Simulation summary

With DFT (r2SCAN), we obtain for perovskite ZrLaO2N a constant-volume heat capacity at 50 K of 19.5 J/(mol K), a constant-volume heat capacity at 100 K of 48.0 J/(mol K), a constant-volume heat capacity at 200 K of 84.5 J/(mol K), a constant-volume heat capacity at 298 K of 101.5 J/(mol K), a constant-volume heat capacity at 600 K of 118.0 J/(mol K) and a constant-volume heat capacity at 1000 K of 122.0 J/(mol K).

Calculations on AgRb2BrF8 (space group Immm, #71) with DFT (r2SCAN) yield a constant-volume heat capacity at 50 K of 98 J/(mol K), a constant-volume heat capacity at 100 K of 169 J/(mol K), a constant-volume heat capacity at 200 K of 235 J/(mol K), a constant-volume heat capacity at 298 K of 264 J/(mol K), a constant-volume heat capacity at 600 K of 289 J/(mol K) and a constant-volume heat capacity at 1000 K of 295 J/(mol K).

With DFT (r2SCAN), we obtain for Co3CuN (space group Pm-3m) a constant-volume heat capacity at 50 K of 19.5 J/(mol K), a constant-volume heat capacity at 100 K of 58.5 J/(mol K), a constant-volume heat capacity at 200 K of 90.0 J/(mol K), a constant-volume heat capacity at 298 K of 104.0 J/(mol K), a constant-volume heat capacity at 600 K of 118.0 J/(mol K) and a constant-volume heat capacity at 1000 K of 122.0 J/(mol K).

Calculations on AgZn2WO6 (space group P1) with DFT (r2SCAN) yield a constant-volume heat capacity at 50 K of 44 J/(mol K), a constant-volume heat capacity at 100 K of 95 J/(mol K), a constant-volume heat capacity at 200 K of 161 J/(mol K), a constant-volume heat capacity at 298 K of 196 J/(mol K), a constant-volume heat capacity at 600 K of 232 J/(mol K) and a constant-volume heat capacity at 1000 K of 243 J/(mol K).

With DFT (r2SCAN), we obtain for BaAl2SiS6 (space group P1) a constant-volume heat capacity at 50 K of 56 J/(mol K), a constant-volume heat capacity at 100 K of 114 J/(mol K), a constant-volume heat capacity at 200 K of 181 J/(mol K), a constant-volume heat capacity at 298 K of 211 J/(mol K), a constant-volume heat capacity at 600 K of 238 J/(mol K) and a constant-volume heat capacity at 1000 K of 245 J/(mol K).

Calculations on Nb2Te3 (space group C2/m, #12) with r2SCAN+rVV10 yield a constant-volume heat capacity at 50 K of 45.0 J/(mol K), a constant-volume heat capacity at 100 K of 88.5 J/(mol K), a constant-volume heat capacity at 200 K of 113.5 J/(mol K), a constant-volume heat capacity at 298 K of 119.5 J/(mol K), a constant-volume heat capacity at 600 K of 123.5 J/(mol K) and a constant-volume heat capacity at 1000 K of 124.0 J/(mol K).

With DFT (r2SCAN), we obtain for V9S8 (space group P1, #1) a constant-volume heat capacity at 50 K of 46 J/(mol K), a constant-volume heat capacity at 100 K of 173 J/(mol K), a constant-volume heat capacity at 200 K of 323 J/(mol K), a constant-volume heat capacity at 298 K of 372 J/(mol K), a constant-volume heat capacity at 600 K of 410 J/(mol K) and a constant-volume heat capacity at 1000 K of 418 J/(mol K).

With DFT (r2SCAN), we obtain for VBiCa2O6 (space group Cmc21, #36) a constant-volume heat capacity at 50 K of 37 J/(mol K), a constant-volume heat capacity at 100 K of 92 J/(mol K), a constant-volume heat capacity at 200 K of 161 J/(mol K), a constant-volume heat capacity at 298 K of 195 J/(mol K), a constant-volume heat capacity at 600 K of 232 J/(mol K) and a constant-volume heat capacity at 1000 K of 243 J/(mol K).

Calculations on SrAu2S4 (space group I41/a) with DFT (r2SCAN) yield a constant-volume heat capacity at 50 K of 50.4 J/(mol K), a constant-volume heat capacity at 100 K of 97.3 J/(mol K), a constant-volume heat capacity at 200 K of 143.5 J/(mol K), a constant-volume heat capacity at 298 K of 158.9 J/(mol K), a constant-volume heat capacity at 600 K of 170.1 J/(mol K) and a constant-volume heat capacity at 1000 K of 172.9 J/(mol K).

Calculations on Ga4CdSb4S (space group R3m, #160) with r2SCAN+rVV10 yield a constant-volume heat capacity at 50 K of 90 J/(mol K), a constant-volume heat capacity at 100 K of 167 J/(mol K), a constant-volume heat capacity at 200 K of 221 J/(mol K), a constant-volume heat capacity at 298 K of 236 J/(mol K), a constant-volume heat capacity at 600 K of 246 J/(mol K) and a constant-volume heat capacity at 1000 K of 248 J/(mol K).

With DFT (r2SCAN), we obtain for Ba3MgTa2O9 (space group P-3m1) a constant-volume heat capacity at 50 K of 60 J/(mol K), a constant-volume heat capacity at 100 K of 147 J/(mol K), a constant-volume heat capacity at 200 K of 252 J/(mol K), a constant-volume heat capacity at 298 K of 302 J/(mol K), a constant-volume heat capacity at 600 K of 352 J/(mol K) and a constant-volume heat capacity at 1000 K of 366 J/(mol K).

Calculations on RhK2F6 (space group P-3m1, #164) with DFT (r2SCAN) yield a constant-volume heat capacity at 50 K of 59.4 J/(mol K), a constant-volume heat capacity at 100 K of 116.1 J/(mol K), a constant-volume heat capacity at 200 K of 171.9 J/(mol K), a constant-volume heat capacity at 298 K of 194.4 J/(mol K), a constant-volume heat capacity at 600 K of 216.0 J/(mol K) and a constant-volume heat capacity at 1000 K of 221.4 J/(mol K).